Simulation summary

Calculations on NaLiRuO$_3$ (sodium lithium ruthenium oxide) (space group C2/m) with DFT-r2SCAN yield a Ru 4d electron count per atom (filled states) of 5.9, a normalized first moment of the occupied Ru 4d projected density of states about the VBM of -3.65 eV, an O 2p electron count per atom (filled states) of 5.0 and a normalized first moment of the occupied O 2p projected density of states about the VBM of -4.23 eV. With r2SCAN+rVV10, we obtain for Pb$_2$PoS (space group R-3m) a Pb 6s electron count per atom (filled states) of 1.9, a normalized first moment of the occupied Pb 6s projected density of states about the VBM of -7.63 eV, a Pb 6p electron count per atom (filled states) of 1.7, a Po 6p electron count per atom (filled states) of 4.3, a normalized first moment of the occupied Po 6p projected density of states about the VBM of -1.84 eV and a S 3p electron count per atom (filled states) of 4.6. With DFT-r2SCAN, we obtain for AgNi$_2$VSe$_4$ (silver nickel vanadium selenide) (space group P-42m) a Se 4p electron count per atom (filled states) of 4.5 and a band center ε_4p − E$_F$ of occupied Se states of -3.89 eV. Calculations on LaCrWO6 (space group P-31c) with r2SCAN+U yield a La 5d electron count per atom (filled states) of 1.0, a normalized first moment of the occupied La 5d projected density of states about the VBM of -3.93 eV, a La 4f electron count per atom (filled states) of 0.2, a normalized first moment of the occupied La 4f projected density of states about the VBM of -2.78 eV, a Cr 3d electron count per atom (filled states) of 4.1 and a normalized first moment of the occupied Cr 3d projected density of states about the VBM of -2.06 eV. With DFT-r2SCAN, we obtain for CaIr$_4$Si$_2$ (calcium iridium silicide) (space group P4$_2$/mnm) an Ir 5d electron count per atom (filled states) of 8.1, a band center ε_5d − E$_F$ of occupied Ir states of -3.34 eV, a Si 3p electron count per atom (filled states) of 2.9 and a band center ε_3p − E$_F$ of occupied Si states of -4.38 eV. Calculations on TmAgP$_2$Se$_6$ (space group P-31c) with r2SCAN+rVV10 yield an Ag 4d electron count per atom (filled states) of 9.9, a normalized first moment of the occupied Ag 4d projected density of states about the VBM of -3.02 eV, a Tm 5d electron count per atom (filled states) of 1.8, a P 3p electron count per atom (filled states) of 3.0, a Se 4p electron count per atom (filled states) of 4.5 and a normalized first moment of the occupied Se 4p projected density of states about the VBM of -2.56 eV. With DFT-r2SCAN, we obtain for the La-Sc-Fe compound LaSc$_2$Fe (space group P4/mmm) a La 5d electron count per atom (filled states) of 2.6, a band center ε_5d − E$_F$ of occupied La states of -0.99 eV, a La 4f electron count per atom (filled states) of 0.1, a band center ε_4f − E$_F$ of occupied La states of -0.58 eV, a Sc 3d electron count per atom (filled states) of 1.8 and a band center ε_3d − E$_F$ of occupied Sc states of -1.20 eV. Calculations on Ba5Au4Zn (space group P4/mmm) with DFT-r2SCAN yield a Ba 5p electron count per atom (filled states) of 6.0, a band center ε_5p − E$_F$ of occupied Ba states of -14.29 eV, an Au 5d electron count per atom (filled states) of 9.9, a band center ε_5d − E$_F$ of occupied Au states of -4.55 eV, a Zn 3d electron count per atom (filled states) of 10 and a band center ε_3d − E$_F$ of occupied Zn states of -7.23 eV.